rigid-ion Morse (force field) gives ZnCa₃O₄ in Pm a bulk modulus of 89 GPa.